MgS in P4$_2$/mnm, P = 6 GPa; PBEsol; highest zone-centre vibration of the computed cell 352.7 cm⁻¹
Sr$_2$CaSnO in P4/mmm; vdW-DF2; highest zone-centre vibration of the computed cell 323.3 cm⁻¹
Pb$_2$CdO$_2$Cl$_2$ in C2/m; rVV10; highest zone-centre vibration of the computed cell 462.5 cm⁻¹
NaLaTe$_2$ in R-3m; PBEsol; highest zone-centre vibration of the computed cell 153.6 cm⁻¹
Cu3Se2 in R32; MACE-MPA-0 (machine-learned potential); highest zone-centre vibration of the computed cell 184.7 cm⁻¹
MgYZn2In in F222; PET-OMat-S (machine-learned potential); highest zone-centre vibration of the computed cell 267.1 cm⁻¹
Ba3WO6 in R-3; HSE06; highest zone-centre vibration of the computed cell 785.9 cm⁻¹
Ta$_4$Nb$_4$Ni$_3$Pd in I4mm; r²SCAN (remark: doubtful: the k-mesh, or the interpolation on it, may be too coarse); highest zone-centre vibration of the computed cell 245.2 cm⁻¹